Calculated properties

With r2SCAN+rVV10, we obtain for Cs2Mn3S4 [Ibam] a rms displacement along one axis at 0 K (Cs) of 0.047 Å, a rms displacement along one axis at 0 K (Mn) of 0.049 Å and a rms displacement along one axis at 0 K (S) of 0.055 Å.